When Ti5Zn2Al in No. 139 is calculated with r2SCAN (remark: the magnetic order is undecided), the total magnetic moment is 2.3 μB/formula unit.
When NiGa2S4 in I-4 is calculated with r2SCAN+rVV10 (remark: another spin order may be lower), the total magnetic moment is 2.00 μB/formula unit.
We ran LDA (VWN) on MnCoSi in No. 62 and found that its total magnetic moment is 2.93 μB/formula unit.
When double perovskite Sr2CoReO6 is calculated with PBE+U, the total magnetic moment is 0.00 μB/formula unit.
We ran r2SCAN on CaPd4P2 in P42/mnm and found that its total magnetic moment is 0.00 μB/formula unit.
We ran r2SCAN+rVV10 on MoGa31Sn8Sb16Te8 in No. 8 (remark: the magnetic order is undecided) and found that its total magnetic moment is 3.00 μB/formula unit.
When RuAl2Sn4 in C2 is calculated with r2SCAN, the total magnetic moment is 0.00 μB/formula unit.
When KAgZnO2 in No. 63 is calculated with HSE06, the total magnetic moment is 0.00 μB/formula unit.
We ran r2SCAN on La4TiCr2O12 in No. 148 and found that its total magnetic moment is 0.00 μB/formula unit.
When Ca2CuNi2O5 in No. 65 is calculated with PBE+U, the total magnetic moment is 0.00 μB/formula unit.
When CsMn4AsTe3 in No. 12 is calculated with r2SCAN+rVV10, the total magnetic moment is 0.00 μB/formula unit.
We ran PBEsol on Ba4TiRuO8 in Cmmm (remark: another spin order may be lower) and found that its total magnetic moment is 2.00 μB/formula unit.
We ran r2SCAN on SrNbVO6 in No. 8 and found that its total magnetic moment is 0.00 μB/formula unit.
We ran r2SCAN on Y2NiIn in No. 38 and found that its total magnetic moment is 0.00 μB/formula unit.
We ran r2SCAN+rVV10 on Ra2Bi in I4/mmm and found that its total magnetic moment is 0.00 μB/formula unit.
When MnFePd6 in P4/mmm is calculated with PBE, the total magnetic moment is 8.87 μB/formula unit.